We ran r²SCAN on Ba2TiO6Te in No. 146 and found that its S_vib(50 K) is 33 J/(mol K), its S_vib(100 K) is 94 J/(mol K), its S_vib(200 K) is 198 J/(mol K), its S_vib(298 K) is 276 J/(mol K), its S_vib(600 K) is 433 J/(mol K) and its S_vib(1000 K) is 557 J/(mol K).